Calculated properties

We ran DFT-r2SCAN on Ca2PdCu3As4 (space group P-4m2) and found that its wavelength of the dip in reflectivity is 550 nm and its minimum reflectance of the dip is 32 %.
When ZrRhPtZn (space group I-4m2) is calculated with DFT-r2SCAN, the wavelength of the dip in reflectivity is 410 nm and the minimum reflectance of the dip is 45 %.
We ran DFT-r2SCAN on Sr2NiPdIn4 (space group Amm2) and found that its wavelength of the dip in reflectivity is 620 nm and its minimum reflectance of the dip is 49 %.
When Zn3Al2 (space group R-3m) is calculated with DFT-r2SCAN, the wavelength of the dip in reflectivity is 560 nm and the minimum reflectance of the dip is 78 %.
When CaNiAs2 (space group Cmcm) is calculated with DFT-r2SCAN, the wavelength of the dip in reflectivity is 390 nm and the minimum reflectance of the dip is 38 %.
We ran DFT-r2SCAN on RhZn5 (space group Immm) and found that its wavelength of the dip in reflectivity is 690 nm and its minimum reflectance of the dip is 46 %.
We ran DFT-r2SCAN on AuRh2Se4 (space group Fd-3m) and found that its wavelength of the dip in reflectivity is 650 nm and its minimum reflectance of the dip is 41 %.
When TaSb3S8 (space group R-3m) is calculated with r2SCAN+rVV10, the wavelength of the dip in reflectivity is 550 nm and the minimum reflectance of the dip is 23 %.
When CaSc2Zn3 (space group P4/mmm) is calculated with DFT-r2SCAN, the wavelength of the dip in reflectivity is 600 nm and the minimum reflectance of the dip is 45 %.
We ran DFT-r2SCAN on Y5Ga2Ge (space group I4/mcm) and found that its wavelength of the dip in reflectivity is 410 nm and its minimum reflectance of the dip is 34 %.
When ScTiS (space group P4/nmm) is calculated with DFT-r2SCAN, the wavelength of the dip in reflectivity is 570 nm and the minimum reflectance of the dip is 39 %.
We ran r2SCAN+rVV10 on Ag2GaSnTe4 (space group Fmm2) and found that its wavelength of the dip in reflectivity is 670 nm and its minimum reflectance of the dip is 25 %.
When SrAl3Ge (space group I4mm) is calculated with DFT-r2SCAN, the wavelength of the dip in reflectivity is 700 nm and the minimum reflectance of the dip is 55 %.
When SrRuPdAs2 (space group I-4m2) is calculated with DFT-r2SCAN, the wavelength of the dip in reflectivity is 420 nm and the minimum reflectance of the dip is 34 %.
We ran DFT-r2SCAN on Ca2PdAu3 (space group Pmm2) and found that its wavelength of the dip in reflectivity is 500 nm and its minimum reflectance of the dip is 39 %.
We ran DFT-r2SCAN on Sr2MgAu2Zn (space group Ibam) and found that its wavelength of the dip in reflectivity is 610 nm and its minimum reflectance of the dip is 58 %.
We ran DFT-r2SCAN on CaPtP2 (space group P2/m) and found that its wavelength of the dip in reflectivity is 480 nm and its minimum reflectance of the dip is 38 %.
When V2Mo3Cr (space group Cmmm) is calculated with DFT-r2SCAN, the wavelength of the dip in reflectivity is 420 nm and the minimum reflectance of the dip is 57 %.